Simulation summary

crystal, symmetry, system, functional, result
tetragonal TaN, I4_1md, at T = 300 K, DFT-r2SCAN, median heat-carrier MFP 760 nm; median vg (heat carriers) 2.5 km/s; median relaxation time τ of the heat carriers 190 ps
trigonal BaMg5As4, P-3m1, "Cr_Mg defect, Wyckoff position 2d (1/3, 2/3, 0.21)", r²SCAN with HSE06 band edges, "ZPL for capture of a valence-band hole (initial charge state -1) 0.85 eV; dFC (hole capture, initial charge state -1) 0.28 eV; average phonon energy ⟨ħω⟩ for hole trapping at a defect of charge -1 23 meV; lower limit on the Huang–Rhys factor for hole capture by a center of charge -1 12.0; classical hole capture barrier (q = -1) 0.29 eV; Eem (radiative h⁺ capture, initial charge -1) 0.57 eV"